Simulation summary

Crystal, Symmetry, Case, Theory, Lattice thermal conductivity along c at 300 K by the Boltzmann equation in HSE06 [W/(m K)]
In3AlP4, I-42m, "temperature: 300, grain: 20", HSE, 36.72
rhombohedral Al4C3, R-3m, temperature: 300, HSE, 28.85